First-principles data

wurtzite indium(III) antimonide, Inᵢ, at the allowed chemical potentials that minimize its formation energy by r²SCAN+rVV10 with HSE06 band edges (remark: further charges may be stable) => formation energy (E_F = E_g/2) 0.87 eV
β-silicon nitride, Ge_{Si}, at the allowed chemical potentials that minimize its formation energy by r²SCAN with HSE06 band edges => formation energy (E_F = E_g/2) 1.20 eV
cubic spinel zinc gallate, Li_{Zn}, at the allowed chemical potentials that minimize its formation energy by r²SCAN with HSE06 band edges => formation energy (E_F = E_g/2) 0.89 eV
MgCa₂O₃ [P-3m1, No. 164], Mgᵢ, at the allowed chemical potentials that minimize its formation energy by r²SCAN with HSE06 band edges (remark: further charges may be stable) => formation energy (E_F = E_g/2) 2.01 eV
Au₂SrO₄ [I4₁/a, No. 88], F_{O}, assuming phase equilibrium with the bulk decomposition products by r²SCAN with HSE06 band edges (remark: further charges may be stable) => formation energy (E_F = E_g/2) 2.14 eV
ScAu₃O₆ [P-1, No. 2], Au_{Sc}, assuming phase equilibrium with the bulk decomposition products by r²SCAN with HSE06 band edges => formation energy (E_F = E_g/2) 1.38 eV
2H-CuYO₂, Cl_{O}, at the allowed chemical potentials that minimize its formation energy by r²SCAN with HSE06 band edges => formation energy (E_F = E_g/2) 2.59 eV
m-zirconium dioxide, Pt_{Zr}, at the allowed chemical potentials that minimize its formation energy by r²SCAN with HSE06 band edges => formation energy (E_F = E_g/2) 1.59 eV